First-principles data

At the PBEsol level, TaGaAs [C2] shows a conventional cell volume of 287.2 Å³, a number of formula units Z of 6 and a volume per atom of 15.95 Å³.